HoSeF [#62] by r2SCAN => mean atomic volume 21.0 A^3/atom
P-4m2 CdZnTe2(112) [zincblende (110)] on Fm-3m RbI(110) by r2SCAN+rVV10 => separation work 0.20 J/m², d$_{min}$ (film–substrate) 2.74 Å, interfacial dipole 0.68 eV
Li$_2$Tl$_2$GeTe$_4$ [#42] by r2SCAN+rVV10 shifted to the HSE06 gap => computed absorption edge offset above E$_g$ 0.51 eV, photon energy hν at the 10 per micron onset of direct absorption 2.03 eV, direct optical absorption coefficient α at λ = 589 nm 13 per μm, photovoltaic efficiency limit of a 0.5 μm film from direct optical transitions 19.5 %
Ba$_2$Ca$_7$ [#162], substitutional Hf on the Ca site ($\mathrm{Hf_{Ca}}$) (next to 6 Ba and 6 Ca), 4.76% Hf doping by r2SCAN => D(E) averaged from about 0.4 eV below to about 0.4 eV above E$_F$ 1.288 states/eV per atom
lithium hexachloroiridate(IV) [#148] by optB86b-vdW => D(E) averaged from about 0.2 eV below to about 0.2 eV above E$_F$ 0.736 states/eV per atom, spin polarisation in the vicinity of the Fermi level -47.95 %, largest atomic spin magnetic moment 0.538 μB
ulexite (NaCaB$_5$O$_6$(OH)$_6$·5H$_2$O) by revPBE+D3 => elastic tensor component C$_{33}$ 63.6 GPa, elastic tensor component C$_{44}$ 18.1 GPa, elastic tensor component C$_{66}$ 12.5 GPa
CoPdF6 [R-3] by GW (G₀W₀@HSE06) => computed band gap 2.67 eV
NiPd6Ga2 [Fmmm] by r2SCAN => shear modulus G 54 GPa, Young's modulus 146 GPa
La2Ga2Al [P4/mbm] by r2SCAN => ρλ product along the least favorable axis 22.1 ×10⁻¹⁶ Ω m²
Fr2CuF8 [I4/mmm] by r2SCAN => hull distance 0.0 meV per atom, crystal density 5.50 g/cm³, spin-orbit-corrected formation energy per atom -1.805 eV/atom
ordered MgTe$_{0.5}$Se$_{0.5}$ [#156], substitutional Gd on the Mg site ($\mathrm{Gd_{Mg}}$), crystallographic site 1a located at 0, 0, 0 by r2SCAN+rVV10 with HSE06 band edges (remark: further charges may be stable) => number of unpaired electrons outside 4f shells in charge state +1 0.00, number of unpaired electrons outside 4f shells in charge state 0 1
ordered Mg$_{0.5}$Cd$_{0.5}$Se$_{0.75}$Te$_{0.25}$ [#6] by evGW@r2SCAN => computed E$_g$ (direct) 2.582 eV
crystalline Mo3TiC4 on amorphous ZrO2 by r2SCAN (remark: a learned potential made the glass) => metal work function after separation from the dielectric 3.971 eV, unrelaxed work of separation 1.271 J/m²
Tl$_4$NiPtBr$_8$ [#139] by HSE06 => mean atomic volume 35.9 A^3/atom
ordered Na$_{0.5}$Li$_{0.5}$BNH$_5$ [#2] by r2SCAN => d$_{NN}$(N–H) 1.02 Å, d$_{NN}$(B–H) 1.23 Å, d$_{NN}$(Li–H) 2.05 Å, d$_{NN}$(Na–H) 2.23 Å
AuAlTe$_2$ [#72], Te-on-Al antisite defect ($\mathrm{Te_{Al}}$), at the defect's most favorable μ limit by r2SCAN+rVV10 with HSE06 band edges => formation energy ΔE$_f$ with the Fermi level at the center of the bandgap 1.94 eV